DFT results

Calculations on BaSi2P2 in P42mc, no. 105 with r2SCAN (remark: signs depend on the cell's orientation) yield a second-harmonic coefficient (d33) of 58.0 pm/V and a second-harmonic coefficient (d31) of 10.9 pm/V.

Calculations on InCr(BO3)2 in R-3, no. 148 with r2SCAN+U yield a bulk modulus of 193 GPa.

When OsTe2 (Pa-3) is measured, a = 6.37 Å (C2 (pyrite type)). With optB86b-vdW, we obtain for pyrite-type OsTe2 a lattice constant a of 6.447 Å.

Calculations on CoB (210) (Pnma) on a MoO3 (100) (Pnma) substrate with r2SCAN+rVV10 (remark: this method failed a lab check: work of separation) yield a work of separation of 1.09 J/m².

Calculations on BaYbS2 in R-3m with HSE06 yield a calculated band gap of 0.73 eV.

Calculations on Cd7Si3Se13 in R3, no. 146 with r2SCAN+rVV10 yield a net moment of 0.00 μB/atom.

Calculations on BaZn2GeSi in I4mm, no. 107 with PBEsol yield a lowest optical phonon at the zone centre (negative if imaginary) of 52.39 cm⁻¹, a resistivity from phonons at 300 K (in the basal plane) of 24.32 μΩ cm, a resistivity from phonons at 300 K (along c) of 39.10 μΩ cm, an electron-phonon coupling constant λ of 0.319 and an electrons' mean free path at 300 K of 10.78 nm.

With Meep, on r2SCAN+U with the gap of HSE06, we obtain for Na2Mn(SO4)2 in C2/c a wire-grid extinction ratio at 193 nm of 0.3 dB and a wire-grid transmittance at 193 nm of 95 %.